Simulation summary

Within r²SCAN+rVV10, BaSrAuAs (space group F-43m) is found to have a maximum phonon frequency of 156 cm-1, a zone-center wavenumber ν<sub>LO</sub> of the highest longitudinal mode of 156 cm-1, an average phonon frequency of 84 cm-1, a Debye temperature from the mean phonon frequency of 162 K, a max. phononic bandgap width of 6 cm-1 and a ZPE of 15.7 meV atom⁻¹. Within r²SCAN+rVV10, Cu(100)/MgSiAs<sub>2</sub>(001) (remark: this method failed a lab check: work of separation) is found to have a W<sub>sep</sub> of 2.12 J/m².